First-principles data

Crystal, Method, Electron barrier from the lower sheet into the upper [eV]
monolayer SnS₂ stacked on monolayer PtTeS, r²SCAN+rVV10 with HSE06 band edges, 0.304
monolayer MgBr₂ stacked on monolayer MoTeSe, r²SCAN+rVV10 with HSE06 band edges, 2.01
monolayer HfSe₃ stacked on monolayer GaSe, r²SCAN+rVV10 with HSE06 band edges, -1.294
monolayer PtTeSe stacked on monolayer MoSSe, r²SCAN+rVV10 with HSE06 band edges, -0.804
monolayer MoTe₂ stacked on monolayer PtS₂, r²SCAN+rVV10 with HSE06 band edges, 0.412
CdBr2 on WTeS, r²SCAN+rVV10 with HSE06 band edges, 0.873
PtSe2 on PtTeSe, r²SCAN+rVV10 with HSE06 band edges, 0.334
monolayer Mg(OH)₂ stacked on monolayer MoSe₂, r²SCAN+rVV10 with HSE06 band edges, 2.79